1. SrFe2As2 (I4/mmm): r2SCAN real part of the dielectric constant at a wavelength of 633 nm 5.9, imaginary part of the dielectric function at 633 nm 17
2. TiZnAl (P-6m2): r2SCAN real part of the dielectric constant at a wavelength of 633 nm 2.6, imaginary part of the dielectric function at 633 nm 15
3. Mg2NiIn2 (Ibam): r2SCAN real part of the dielectric constant at a wavelength of 633 nm -9.9, imaginary part of the dielectric function at 633 nm 18
4. Ag5In2O6 (P-31m): r2SCAN real part of the dielectric constant at a wavelength of 633 nm 5.7, imaginary part of the dielectric function at 633 nm 2.3